{"compound": "In2CrTe6", "space_group": "P1", "method": "r²SCAN+rVV10", "remark": "the magnetic order is undecided", "net magnetization [Bohr magnetons per atom]": 0.08}
{"compound": "V₂FeNi", "space_group": "P4/mmm, No. 123", "method": "DFT (r2SCAN)", "μ_V [μB]": 1.47, "μ_Fe [μB]": -2.25, "μ_Ni [μB]": 0.51}
{"compound": "LaInN2", "space_group": "R-3m", "system": "temperature: 300", "method": "DFT (r2SCAN)", "lattice thermal conductivity along [001] at room temperature obtained by solving the BTE with r2SCAN force constants [W/mK]": 4.12}
{"compound": "Ca₂Ir₇Al₁₂", "space_group": "P-6, No. 174", "method": "DFT (r2SCAN)", "unscreened Drude plasma energy [eV]": 3.08, "smallest principal value of unscreened ħω_p [eV]": 1.91, "lowest plasmon frequency [eV]": 18.52, "localized surface plasmon resonance quality factor −ε1/ε2 at 633 nm": 0.02, "opaque-surface solar absorptance α_sol [%]": 45, "luminous transmittance T_lum for a 10 nm thin film [%]": 31}
{"compound": "RhCuGa4", "space_group": "I41/amd", "method": "DFT (r2SCAN)", "unscreened Drude plasma energy [eV]": 6.88, "smallest principal value of unscreened ħω_p [eV]": 6.61, "lowest plasmon frequency [eV]": 14.97, "localized surface plasmon resonance quality factor −ε1/ε2 at 633 nm": 1.1, "opaque-surface solar absorptance α_sol [%]": 25, "luminous transmittance T_lum for a 10 nm thin film [%]": 32}
{"compound": "CH₇F₅N₆O₂S", "space_group": "P-1, No. 2", "method": "hybrid DFT (HSE06)", "calculated band-gap energy [eV]": 5.12}
{"compound": "UON", "space_group": "Pnma, No. 62", "method": "DFT (r2SCAN)", "net magnetization [Bohr magnetons per atom]": 0.00}
{"compound": "Sr₂ZnBi₅", "space_group": "I4mm, No. 107", "method": "r²SCAN+rVV10", "average volume of strontium atoms by Bader partitioning [Å^3]": 20.2, "average volume of zinc atoms by Bader partitioning [Å^3]": 24.6, "average volume of bismuth atoms by Bader partitioning [Å^3]": 36.6}